Within MACE-MPA-0 (machine-learned potential), monoclinic CuMgNaSe2 in P2/c, monoclinic is found to have a volume of the conventional unit cell of 247.4 Å³, a number of atoms in the cell of 10 and a volume per atom of 24.74 Å³.

Within MACE-MPA-0 (machine-learned potential), tetragonal FeGe2Ru3Zn2 in I4mm, tetragonal is found to have a unit-cell volume (Z = 2) of 218.5 Å³.

hexagonal Ir6LiNb in P-6m2, hexagonal was studied in r2SCAN meta-GGA, where its conventional cell volume equals 114.3 Å³ and its number of formula units Z equals 1.

fcc iridium in Fm-3m, cubic was studied in DFT (PBEsol), where its unit cell volume (4 atoms) equals 56.20 Å³.

tetragonal Cl2CuO2Pb2 in I4/mmm, tetragonal was studied in r²SCAN+rVV10, where its conventional cell volume (14 atoms) equals 250.7 Å³ and its volume per atom equals 17.90 Å³.

triclinic In5Sb3SnTe in P1, triclinic was studied in DFT (PBEsol), where its unit cell volume (10 atoms) equals 351.6 Å³ and its volume per atom equals 35.16 Å³.

Pd7Cu in Fm-3m was studied in PET-OMat-S (machine-learned potential), where its conventional cell volume (32 atoms) equals 477.4 Å³.

Within r2SCAN meta-GGA, Ho11In6Si4 in I4/mmm is found to have a unit cell volume of 2083 Å³, a number of formula units Z of 4 and a volume per atom of 24.80 Å³.

Within PET-OMat-S (machine-learned potential), cubic HgMg3Te4 in P-43m, cubic is found to have a unit cell volume of 280.9 Å³ and a number of formula units Z of 1.

hexagonal Rh3Ti in P63/mmc, hexagonal was studied in MACE-MPA-0 (machine-learned potential), where its unit cell volume (8 atoms) equals 113.7 Å³ and its volume per atom equals 14.22 Å³.

Sc2Ge2Se5 in P-3m1 was studied in DFT-LDA, where its conventional cell volume (9 atoms) equals 197.7 Å³.

Within r2SCAN meta-GGA, rhombohedral NiRuSr2Zn6 in R-3m, rhombohedral is found to have a volume of the conventional unit cell (hexagonal axes) of 605.7 Å³, a number of atoms in the cell of 30 and a volume per atom of 20.19 Å³.

Within DFT (PBEsol), Ca4Au6In2Al7Ga in I-42m is found to have a unit-cell volume of 817.4 Å³ and a number of formula units Z of 2.

monoclinic Ag2Cl8Mn3 in C2/m, monoclinic was studied in r²SCAN+U+rVV10, where its unit-cell volume equals 588.9 Å³ and its number of formula units Z equals 2.

Within DFT (PBEsol), tetragonal CHf2N3Zr2 in P4/mmm, tetragonal is found to have a unit cell volume of 94.52 Å³, a number of atoms in the cell of 8 and a volume per atom of 11.82 Å³.

Within DFT (PBEsol), K2Al2O2TeS in Pmm2 is found to have a cell volume (8 atoms) of 176.4 Å³.

Within r2SCAN meta-GGA, tetragonal In3Pd12Pt in P4/mmm, tetragonal is found to have a unit-cell volume (Z = 1) of 251.2 Å³ and a volume per atom of 15.70 Å³.

rhombohedral Na4P2Sr in R-3m, rhombohedral was studied in r2SCAN meta-GGA, where its cell volume V (hexagonal axes) equals 499.0 Å³ and its number of formula units Z equals 3.

tetragonal AgHfTa in P4/nmm, tetragonal was studied in r2SCAN meta-GGA, where its cell volume equals 112.9 Å³ and its number of atoms in the cell equals 6.

orthorhombic AsIn3Sb2 in Imm2, orthorhombic was studied in DFT-LDA, where its unit cell volume (Z = 2) equals 379.3 Å³ and its volume per atom equals 31.61 Å³.

monoclinic C3N2Ti8 in C2/m, monoclinic was studied in r2SCAN meta-GGA, where its conventional cell volume equals 312.8 Å³, its number of atoms in the cell equals 26 and its volume per atom equals 12.03 Å³.

cubic Co4GaU in F-43m, cubic was studied in PET-OMat-S (machine-learned potential), where its unit cell volume (24 atoms) equals 317.8 Å³.

SrNb2O6 in Pbcn was studied in HSE06 hybrid DFT, where its volume of the conventional unit cell (Z = 4) equals 484.2 Å³.

triclinic Cu3MnNa4O12 in P1, triclinic was studied in r2SCAN meta-GGA, where its cell volume (20 atoms) equals 289.8 Å³ and its volume per atom equals 14.49 Å³.

Within DFT (PBEsol), orthorhombic Ge3SiZr4 in Pmm2, orthorhombic is found to have a volume of the unit cell of 165.1 Å³ and a number of formula units Z of 1.

Within r2SCAN meta-GGA, orthorhombic Se8SiSn3 in C222, orthorhombic is found to have a conventional cell volume of 658.9 Å³, a number of formula units Z of 2 and a volume per atom of 27.45 Å³.

Within DFT (PBEsol), wurtzite AlN in P63mc is found to have a conventional cell volume of 41.90 Å³ and a number of formula units Z of 2.

Within GFN1-xTB (tight binding), rhombohedral As2In4NP in R3m, rhombohedral is found to have a unit-cell volume (hexagonal axes, Z = 3) of 587.2 Å³.

α-PbO2 in Pbcn was studied in r2SCAN meta-GGA, where its volume of the unit cell equals 164.4 Å³, its number of formula units Z equals 4 and its volume per atom equals 13.70 Å³.

trigonal MoNbS3Se in P3m1, trigonal was studied in GFN1-xTB (tight binding) (remark: doubtful: it relaxed to a cell whose proportions differ from the given one's by over 8%), where its cell volume V (Z = 2) equals 208.0 Å³ and its volume per atom equals 17.33 Å³.

orthorhombic GaS4V in Cmmm, orthorhombic was studied in DFT (PBEsol), where its cell volume V (12 atoms) equals 219.6 Å³.

Sc3P2 in Pnma was studied in SevenNet-0 (machine-learned potential), where its unit cell volume (Z = 4) equals 378.2 Å³ and its volume per atom equals 18.91 Å³.